First-principles data

When bcc In is calculated with AM05, the unit cell volume is 52.68 Å³ and the number of atoms in the cell is 2.
When ilmenite ZnSnO3 is calculated with r2SCAN+rVV10, the volume of the conventional unit cell (hexagonal axes) is 338.7 Å³ and the number of atoms in the cell is 30.
When NiFeF6 (space group P21/c) is calculated with r²SCAN, the unit cell volume is 184.0 Å³ and the number of formula units Z is 2.
When H2S (space group Pbcm) is calculated with r2SCAN+D4, the volume of the unit cell is 345.8 Å³ and the number of atoms in the cell is 24.
We ran r²SCAN on KCd2F5 (space group Immm) and found that its cell volume V (16 atoms) is 235.1 Å³.
We ran r²SCAN on Li3GaGeO5 (space group C2/m) and found that its unit cell volume (Z = 4) is 342.4 Å³.
When Cs2ZrO3 (space group Cmcm) is calculated with HSE06, the cell volume V (Z = 4) is 524.6 Å³.
We ran r²SCAN on Rh13Cu3 (space group Amm2) and found that its volume of the unit cell (32 atoms) is 429.1 Å³ and its volume per atom is 13.41 Å³.